Simulation summary

Task: estimate the SevenNet-l3i5 (machine-learned potential) result for rocksalt SnS [Fm-3m, no. 225].
Answer: unit-cell volume (8 atoms) 199.7 Å³

Q: What does r2SCAN give for intermetallic CoAl2 [I4/mmm, no. 139]?
A: The volume of the conventional unit cell (6 atoms) is 75.48 Å³.